compound	space group	functional	remark	result
K4U3MoO12	I4/mmm, no. 139	r²SCAN+U	may be too low, without LO-TO splitting	maximum phonon frequency 831 cm-1
Cs5OCl2F	Cmc2_1, no. 36	HSE	-	calculated E_g^dir 2.97 eV; calculated energy gap including spin-orbit interaction 2.84 eV